First-principles data

We ran r2SCAN on MgWO$_4$ in I4$_1$/a (remark: without LO-TO splitting) and found that its maximum zone-center phonon frequency (no LO-TO splitting) is 905 cm^-1. In experiments on MgWO4 (wolframite, P2/c), the highest zone-centre phonon is 916.8 cm⁻¹ (298 K, highest Raman-active mode, Ag; infrared modes not listed, Raman spectroscopy). We ran SevenNet-l3i5 (machine-learned potential) on ScCdGe in P6$_3$mc (remark: without LO-TO splitting) and found that its maximum zone-center phonon frequency (no LO-TO splitting) is 188 cm^-1. When ScRh$_3$B in Pm$\bar{3}$m is calculated with PBEsol (remark: without LO-TO splitting), the maximum zone-center phonon frequency (no LO-TO splitting) is 606 cm^-1. We ran PBEsol on alpha-Ta$_2$C in P$\bar{3}$m1 (under biaxial strain of -3.6% in the (0001) plane) (remark: without LO-TO splitting) and found that its maximum zone-center phonon frequency (no LO-TO splitting) is 711 cm^-1.